GeSi3 (P-4m2, No. 115) / WC / computed electronic band gap: 0.40 eV
cubic Si(100) grown on hexagonal MgTe(11-20) / r2SCAN+rVV10 with HSE06 band edges / valence-band offset (film minus the substrate): 1.37 eV / conduction-band offset (film minus the substrate): -0.63 eV